PBE with harmonic solubility and trapping run on H in Pd with 200 ppm vacancies at 25 °C and +0.6 GPa (remark: positive pressure is hydrostatic tension) finished: log10 of the effective Sieverts' constant in mol m⁻³ Pa^−0.5 = 3.07